DFT results

Mn3Ga2Br8 in C2/m by r²SCAN+U+rVV10 shifted to the HSE06 gap → long-wavelength refractive index 2.04, high-frequency dielectric constant ε_∞ 4.14, refractive index at 589 nm 2.11, birefringence Δn at long wavelengths 0.059, birefringence at a wavelength of 589 nm 0.073, Abbe value 18
Na2LaPuS4 in P2/m by r²SCAN shifted to the HSE06 gap → long-wavelength refractive index 2.19, high-frequency dielectric constant ε_∞ 4.78, refractive index at 589 nm 2.30, birefringence Δn at long wavelengths 0.188, birefringence at a wavelength of 589 nm 0.253, direct absorption onset at α = 1 μm⁻¹ 2.53 eV
ordered NaSr0.5Ca0.5Cl3 in R3 by r²SCAN+rVV10 shifted to the HSE06 gap → long-wavelength refractive index 1.62, high-frequency dielectric constant ε_∞ 2.63, refractive index at 589 nm 1.64, birefringence Δn at long wavelengths 0.006, birefringence at a wavelength of 589 nm 0.007, Abbe value 47
LiGaCl3 in Pnma by r²SCAN shifted to the HSE06 gap → long-wavelength refractive index 1.80, high-frequency dielectric constant ε_∞ 3.25, refractive index at 589 nm 1.84, birefringence Δn at long wavelengths 0.014, birefringence at a wavelength of 589 nm 0.012, Abbe value 31
C6H5N3O4 in P-1 by r²SCAN+rVV10 shifted to the HSE06 gap → long-wavelength refractive index 1.92, high-frequency dielectric constant ε_∞ 3.70, refractive index at 589 nm 2.06, birefringence Δn at long wavelengths 0.687, birefringence at a wavelength of 589 nm 0.882, Abbe value 7.4
LiPb2IO6 in C2/m by r²SCAN shifted to the HSE06 gap → long-wavelength refractive index 2.19, high-frequency dielectric constant ε_∞ 4.80, refractive index at 589 nm 2.25, birefringence Δn at long wavelengths 0.011, birefringence at a wavelength of 589 nm 0.012, Abbe value 26
ordered Cs1.5Rb0.5ZnSn in Pm by r²SCAN shifted to the HSE06 gap → long-wavelength refractive index 3.04, high-frequency dielectric constant ε_∞ 9.24, refractive index at 589 nm 3.69, birefringence Δn at long wavelengths 0.665, birefringence at a wavelength of 589 nm 1.269, direct absorption onset at α = 1 μm⁻¹ 1.00 eV
GdCrON in Pca2_1 by r²SCAN shifted to the HSE06 gap → long-wavelength refractive index 3.05, high-frequency dielectric constant ε_∞ 9.29, refractive index at 589 nm 4.34, birefringence Δn at long wavelengths 0.392, birefringence at a wavelength of 589 nm 1.116, direct absorption onset at α = 1 μm⁻¹ 1.79 eV
bismuth titanium niobate in P2_1 by r²SCAN shifted to the HSE06 gap → long-wavelength refractive index 2.36, high-frequency dielectric constant ε_∞ 5.58, refractive index at 589 nm 2.45, birefringence Δn at long wavelengths 0.050, birefringence at a wavelength of 589 nm 0.059, Abbe value 23
Cs2LiBiF6 in Fm-3m by r²SCAN shifted to the HSE06 gap → long-wavelength refractive index 1.64, high-frequency dielectric constant ε_∞ 2.68, refractive index at 589 nm 1.66, Abbe value 49, direct absorption onset at α = 1 μm⁻¹ 6.84 eV, computed absorption threshold measured from the band-gap energy 0.58 eV
CdAs in Pbca by r²SCAN shifted to the HSE06 gap → long-wavelength refractive index 4.02, high-frequency dielectric constant ε_∞ 16.2, refractive index at 589 nm 4.75, birefringence Δn at long wavelengths 0.133, birefringence at a wavelength of 589 nm 1.288, direct absorption onset at α = 1 μm⁻¹ 0.85 eV
Sr2LaF7 in P3m1 by r²SCAN shifted to the HSE06 gap → long-wavelength refractive index 1.52, high-frequency dielectric constant ε_∞ 2.30, refractive index at 589 nm 1.52, birefringence Δn at long wavelengths 0.006, birefringence at a wavelength of 589 nm 0.006, Abbe value 100